{"compound": "ZrVGe", "space_group": "P4/nmm, No. 129", "method": "DFT-r2SCAN", "free-carrier plasma frequency [eV]": 3.22, "RMS Fermi velocity [×10⁵ m/s]": 3.93, "product of electrical resistivity ρ and carrier mean free path λ [×10⁻¹⁶ Ω m²]": 19.6, "smallest principal plasma frequency [eV]": 1.95, "maximum Drude plasma frequency [eV]": 3.69, "product of bulk resistivity and mean free path (ρ0λ) along the optimal axis [×10⁻¹⁶ Ω m²]": 15.1}